Calculated properties

1. MgHgCd2Te4 [I-42m]: r2SCANh conventional cell volume 557.6 Å³, number of formula units Z 2
2. CuPt-type GaAs0.5Sb0.5: SevenNet-l3i5 (machine-learned potential) unit cell volume (hexagonal axes) 318.2 Å³, number of atoms in the cell 12, volume per atom 26.52 Å³
3. rock salt indium(III) nitride [Fm-3m]: MACE-MPA-0 (machine-learned potential) unit cell volume (Z = 4) 103.5 Å³
4. Ru2RhCo3 [P3m1]: MACE-MPA-0 (machine-learned potential) unit-cell volume 76.36 Å³, number of atoms in the cell 6
5. Ga4P3Bi [P-43m]: PET-OMat-S+D3(BJ) (machine-learned potential) conventional cell volume 182.6 Å³, number of formula units Z 1
6. CSi3 [R3m]: r2SCAN volume of the unit cell (hexagonal axes, Z = 3) 175.9 Å³, volume per atom 14.66 Å³
7. Pt7Pb [Fm-3m]: SevenNet-0 (machine-learned potential) unit cell volume (Z = 4) 529.7 Å³
8. CsCl-type PdCu: LDA unit cell volume 25.21 Å³, number of formula units Z 1
9. TaNb3As2P2 [Pmm2]: PET-OMat-S (machine-learned potential) cell volume V 135.5 Å³, number of formula units Z 1
10. FrTl2NbS4 [I-42m]: mBEEF unit-cell volume 547.6 Å³, number of atoms in the cell 16
11. NbWCo6 [P-6m2]: PBE unit-cell volume 94.33 Å³, number of formula units Z 1, volume per atom 11.79 Å³
12. MgZr3 [P-6m2]: MS-PBEl unit cell volume 93.34 Å³, number of formula units Z 1, volume per atom 23.34 Å³
13. VSiF7 [P-1]: r2SCAN+U+rVV10 cell volume 490.3 Å³, number of formula units Z 4
14. LaAlGa2O6 [R3]: LDA cell volume (hexagonal axes) 318.2 Å³, number of formula units Z 3
15. cubic aluminium phosphide: PBEsol+D3 volume of the conventional unit cell 162.8 Å³, number of atoms in the cell 8
16. strontium carbonate (SrCO3) [Ama2]: SevenNet-l3i5 (machine-learned potential) conventional cell volume (Z = 4) 298.0 Å³
17. Ga2AlN3 [I-4m2]: PBEsol volume of the unit cell (Z = 2) 132.8 Å³
18. MgZnSiAl2 [I4mm]: PBEsol unit-cell volume 175.9 Å³, number of atoms in the cell 10
19. Ti2Co3Cu3 [Fmmm]: EAM (force field) (remark: doubtful: it relaxed to a cell whose proportions differ from the given one's by over 8%) volume of the conventional unit cell (32 atoms) 410.6 Å³, volume per atom 12.83 Å³
20. TaRuPt4 [F-43m]: SevenNet-0 (machine-learned potential) cell volume (24 atoms) 398.9 Å³
21. CsKMg2BiSb [Aem2]: PET-MAD-S 1.6 (machine-learned potential) volume of the conventional unit cell 1704 Å³, number of atoms in the cell 48
22. Ag2CdTiO4 [P-3m1]: MACE-MPA-0 (machine-learned potential) unit cell volume 111.9 Å³, number of atoms in the cell 8, volume per atom 13.99 Å³
23. Pd2B [Pnnm]: PBEsol volume of the conventional unit cell 74.44 Å³, number of formula units Z 2
24. KAuTe [P63/mmc]: r2SCAN+rVV10 volume of the unit cell (Z = 2) 182.0 Å³